{"compound": "TaSbAs", "space_group": "P1", "method": "r2SCAN meta-GGA", "unit cell volume (Z = 2) [Å³]": 122.5}
{"compound": "NbNiSi", "space_group": "Imma", "method": "r2SCAN meta-GGA", "unit cell volume (12 atoms) [Å³]": 155.9, "volume per atom [Å³]": 12.99}
{"compound": "TiGeO₄", "space_group": "I-4m2", "method": "SevenNet-l3i5+D3(BJ) (machine-learned potential)", "unit cell volume [Å³]": 134.5, "number of atoms in the cell": 12}
{"compound": "C14 Laves phase TaCo₂", "method": "PET-OMat-S (machine-learned potential)", "unit cell volume (12 atoms) [Å³]": 151.7}